Simulation summary

ScNbCo2Sb2 [Pmn21], (110) surface, 11.3 Å film by r2SCAN+rVV10 → surface energy 2.30 J/m2
Pr3Nd2N4 [P-3m1, no. 164], (01-13)-oriented surface by r²SCAN → surface energy 0.81 J/m2